Calculated properties

Calculations on a TiAlN2(001) (P4/mmm) [rock salt (100)]/Cu2ZnGeTe4(001) (I-4) junction with r2SCAN+rVV10 (remark: this method failed a lab check: work of separation) yield a work of separation of 1.74 J/m².
With r2SCAN+rVV10, we obtain for a Co(0001) (P63/mmc)/YZn(111) (Pm-3m) junction a work of separation of 3.08 J/m², a shortest distance across of 2.46 Å and a contact potential of 1.19 eV.
With r2SCAN+rVV10, we obtain for a Ta2B(101) (I4/mcm)/BAs(110) (F-43m) junction (remark: this method failed a lab check: work of separation) a work of separation of 3.18 J/m².
Calculations on a LaPt2(110) (Fd-3m)/MgAl2O4(110) (Fd-3m) junction with r2SCAN+rVV10 (remark: this method failed a lab check: work of separation) yield a work of separation of 2.01 J/m².
With r2SCAN+rVV10, we obtain for a ZrSi(010) (Cmcm)/PdCoO2(01-12) (R-3m) junction, fit 3 a work of separation of 2.49 J/m², a shortest distance across of 1.69 Å and a contact potential of -0.486 eV.
Calculations on the Pd(111)–ZrO2(001) (baddeleyite type) interface with r2SCAN+rVV10 (remark: this method failed a lab check: a work of adhesion's change between two substrates) yield a work of separation of 1.46 J/m², a work of adhesion (at most twice the metal's surface energy) of 1.46 J/m² and a contact angle of 103 degrees.
With r2SCAN+rVV10, we obtain for a PdTe2(0001) (P-3m1)/LaAlO3(0001) (R-3c) junction (remark: this method failed a lab check: work of separation) a work of separation of 0.35 J/m².
Calculations on a Co2FeAl(100) (Fm-3m)/CaS(100) (Fm-3m) junction with r2SCAN+rVV10 (remark: this method failed a lab check: work of separation) yield a work of separation of 1.23 J/m².
With r2SCAN+rVV10, we obtain for an Ag(110) (Fm-3m)/CoAl(110) (Pm-3m) junction, fit 2 a work of separation of 2.48 J/m², a shortest distance across of 2.57 Å and a contact potential of -0.713 eV.
With r2SCAN+rVV10, we obtain for R-3m Bi2Se3(0001) on P21/m V2O5(001) a work of separation of 0.226 J/m², a shortest distance across of 2.97 Å and an interface dipole of -1.52 eV.
With r2SCAN+rVV10, we obtain for P-421m AgYTe2(100) on Pna21 MgGeN2(100) a work of separation of 1.15 J/m², a shortest distance across of 2.10 Å and an interface dipole of 1.01 eV.
With r2SCAN+rVV10, we obtain for Pa-3 PdAs2(110) on Cmcm KCuO2(110) (remark: this method failed a lab check: work of separation) a work of separation of 0.369 J/m².
Calculations on a Pr2O3(110) (Ia-3)/GdScO3(001) (Pnma) junction, fit 2 with r2SCAN+rVV10 yield a work of separation of 1.92 J/m², a shortest distance across of 2.11 Å and an interface dipole of -1.23 eV.
With r2SCAN+rVV10, we obtain for a V2O5(001) (P21/m)/Pr2O2S(0001) (P-3m1) junction a work of separation of 0.49 J/m², a shortest distance across of 2.61 Å and an interface dipole of 1.99 eV.
Calculations on two-layer Ta3SeI7 with r2SCAN+rVV10 yield a work of separation of 0.274 J/m², a shear stiffness of 12.1 GPa/nm and a gap between the layers' outermost nuclei of 3.159 Å.
With r2SCAN+rVV10, we obtain for a PrHg(110) (Pm-3m)/Hf3Ge2(100) (P4/mbm) junction a work of separation of 2.38 J/m², a shortest distance across of 2.70 Å and a contact potential of -0.133 eV.
With r2SCAN+rVV10, we obtain for a LiCl(100) (Fm-3m)/AgTcO4(001) (I41/a) junction a work of separation of 0.589 J/m², a shortest distance across of 2.04 Å and an interface dipole of -0.260 eV.
Calculations on Fm-3m KH(100) on Pm-3m PbTiO3(100) with r2SCAN+rVV10 yield a work of separation of 1.75 J/m², a shortest distance across of 1.96 Å and an interface dipole of -2.24 eV.
Calculations on a NiMnSb(111) (F-43m)/MoTe2(001) (P21/m) junction with r2SCAN+rVV10 yield a work of separation of 1.38 J/m², a shortest distance across of 2.51 Å and a contact potential of -0.82 eV.
With r2SCAN+rVV10, we obtain for a Te2O5(100) (P21)/CaGa2As2(10-14) (R-3m) junction a work of separation of 1.84 J/m², a shortest distance across of 1.80 Å and an interface dipole of 2.94 eV.
With r2SCAN+rVV10, we obtain for a LaS(100) (Fm-3m)/ScN(100) (Fm-3m) junction (remark: this method failed a lab check: work of separation) a work of separation of 0.84 J/m².
With r2SCAN+rVV10, we obtain for I-42d AgInTe2(110) on F-43m GaP(110) a work of separation of 0.57 J/m², a shortest distance across of 2.44 Å and an interface dipole of -0.22 eV.
Calculations on a Bi4Ge3O12(100) (I-43d)/Cu2ZnGeS4(001) (I-42m) junction with r2SCAN+rVV10 yield a work of separation of 0.52 J/m² and a shortest distance across of 1.86 Å.
Calculations on a GaAs(110) (F-43m)/CrN(100) (Fm-3m) junction with r2SCAN+rVV10 yield a work of separation of 0.720 J/m², a shortest distance across of 2.54 Å and an interface dipole of 0.543 eV.
Calculations on a MgF2(100) (P42/mnm)/RuSi(100) (P213) junction with r2SCAN+rVV10 yield a work of separation of 0.538 J/m², a shortest distance across of 2.26 Å and an interface dipole of 0.145 eV.
Calculations on a La2SiO5(010) (P21/c)/SnO2(100) (P42/mnm) junction with r2SCAN+rVV10 yield a work of separation of 0.75 J/m², a shortest distance across of 2.06 Å and an interface dipole of -1.02 eV.
Calculations on a LuS(100) (Fm-3m)/Cs(100) (Im-3m) junction with r2SCAN+rVV10 yield a work of separation of 0.275 J/m², a shortest distance across of 3.68 Å and a contact potential of 0.308 eV.
Calculations on the Zn(0001)–TiO2-terminated cubic perovskite-type BaTiO3(001) interface with r2SCAN+rVV10 (remark: this method failed a lab check: a work of adhesion's change between two substrates) yield a work of separation of 0.74 J/m² and a work of adhesion (at most twice the metal's surface energy) of 0.74 J/m².
Calculations on a SiGe(110) (F-43m)/CdTe(110) (F-43m) junction with r2SCAN+rVV10 yield a work of separation of 1.11 J/m², a shortest distance across of 2.52 Å and an interface dipole of 0.808 eV.
With r2SCAN+rVV10, we obtain for a La2Hf2O7(110) (Fd-3m)/GeSe(001) (Pnma) junction a work of separation of 0.626 J/m², a shortest distance across of 1.87 Å and an interface dipole of -1.56 eV.
With r2SCAN+rVV10, we obtain for a Mo(111) (Im-3m)/Ca3Ti2O7(100) (Cmc21) junction (remark: this method failed a lab check: work of separation) a work of separation of 1.92 J/m².
Calculations on a GeS(001) (Pnma)/Sc2S3(001) (Fddd) junction with r2SCAN+rVV10 yield a work of separation of 0.44 J/m², a shortest distance across of 2.76 Å and an interface dipole of -0.05 eV.